Calculated properties

Within DFT-r2SCAN, intermetallic TaPt<sub>6</sub>Sn (space group P4/mmm, #123) (under biaxial strain of -4.5% in the (001) plane) is found to have a strain perpendicular to the (001) plane of 5.301 %.
Within DFT-r2SCAN, yttrium indium oxide (Y<sub>6</sub>In<sub>3</sub>O<sub>2</sub>) (space group I4/mmm, #139) (under biaxial strain of +0.8% in the (001) plane) is found to have a strain perpendicular to the (001) plane of -0.705 %.
Within DFT-r2SCAN, SrAl2Te4 (space group I422) (-2.25% biaxial strain in the (001) plane) is found to have a strain perpendicular to the (001) plane of 0.945 %.
MgIn<sub>2</sub>SiN<sub>4</sub> (space group I-42m, #121) (under biaxial strain of +0.8% in the (001) plane) was studied in DFT-HSE06, where its strain perpendicular to the (001) plane equals -1.079 %.
NaLiSrSiO<sub>4</sub> (space group I-4, #82) (under biaxial strain of -2% in the (001) plane) was studied in DFT-r2SCAN, where its strain perpendicular to the (001) plane equals 2.794 %.
intermetallic RuNiAgAl<sub>2</sub> (space group I4mm, #107) (under biaxial strain of +0.75% in the (001) plane) was studied in DFT-r2SCAN, where its strain perpendicular to the (001) plane equals -0.813 %.